First-principles data

| formula | space group | functional | remark | result |
|---|---|---|---|---|
| Mo<sub>5</sub>Sn | Cmmm | r2SCAN meta-GGA | - | unit-cell volume 196.5 Å³; number of atoms in the cell 12 |
| InGa<sub>2</sub>AsSb<sub>2</sub> | P3m1 | BEEF-vdW | - | unit-cell volume (6 atoms) 184.5 Å³ |
| BaNi<sub>4</sub>In<sub>6</sub> | I-42m | r2SCAN meta-GGA | - | unit-cell volume (22 atoms) 445.3 Å³; volume per atom 20.24 Å³ |
| MnFeNi | I4mm | MEAM (force field) | not the ground state | unit-cell volume (Z = 2) 70.64 Å³; volume per atom 11.77 Å³ |